First-principles data

| Formula | Space group | Case | Theory | Result |
|---|---|---|---|---|
| AgMgCr4Se8 | F-43m | - | r2SCAN meta-GGA | average partial charge on silver by Bader partitioning 0.35 e; average partial charge on magnesium by Bader partitioning 1.64 e; average partial charge on chromium by Bader partitioning 1.27 e; average partial charge on selenium by Bader partitioning -0.88 e |
| MoPdAu | I4mm | - | r2SCAN meta-GGA | Re ε<sub>r</sub> at 633 nm wavelength -10; imaginary part of the dielectric function at 633 nm 19 |
| B19 VPt | - | uniaxial strain ε = +4.5% along [001] | GGA-PBEsol | theoretical bandgap energy 0.00 eV |
| Ba3(PO4)2 | R-3m | - | TASK | theoretical energy difference ΔE<sub>g</sub> between the smallest direct and fundamental band gaps in TASK 0.02 eV |
| Pd<sub>3</sub>Si<sub>2</sub> | R-3m | -1.2% (0001) biaxial strain | TM | near-Fermi-level density of states (DOS, window half-width ≈ 0.2 eV) 0.457 states/eV per atom; direction-averaged in-plane stress σ<sub>ip</sub> (positive for tension) -3.770 GPa |
| CuCoPtS<sub>4</sub> | Imma | - | r2SCAN meta-GGA | S 3p electron count per atom (filled states) 4.6; normalized first moment of the occupied S 3p projected density of states about the VBM -4.14 eV |
| Ag<sub>3</sub>F<sub>2</sub> | I4/mmm | - | r2SCAN meta-GGA | Im ε<sub>inter</sub> at ħω = 3 eV 4.7; Im ε<sub>inter</sub> at ħω = 5 eV 2.9 |
| LaAu<sub>2</sub>Zn<sub>3</sub> | P6/mmm | (30-31) face | r2SCAN meta-GGA | surface energy γ 1.09 J/m² |